Computed values

Calculations on Ag$_4$OF (P2/m) with PBEsol yield a cell volume V (Z = 1) of 84.16 Å³. Calculations on GdNiO3 (Pnma) with r2SCAN+U yield a cell volume V of 217.0 Å³, a number of formula units Z of 4 and a volume per atom of 10.85 Å³. Calculations on GaTlSi$_7$Te$_{12}$ (P1) with HSE06 yield a cell volume V of 974.2 Å³ and a number of atoms in the cell of 21. Calculations on SnGeC$_4$ (P3m1) with PBEsol yield a cell volume V of 130.1 Å³ and a number of formula units Z of 2. With PBEsol, we obtain for La6Zn4CdSi (Cmmm) a cell volume V (Z = 2) of 614.3 Å³ and a volume per atom of 25.59 Å³. With PET-OMAD-S (machine-learned potential), we obtain for WV2 (Fd-3m) a cell volume V of 330.0 Å³ and a number of formula units Z of 8. Calculations on RhSbO$_4$ (Pnc2) with r2SCAN yield a cell volume V of 132.0 Å³, a number of atoms in the cell of 12 and a volume per atom of 11.00 Å³. Calculations on Sn$_4$CoCu (I422) with r2SCAN yield a cell volume V of 230.2 Å³ and a number of formula units Z of 2.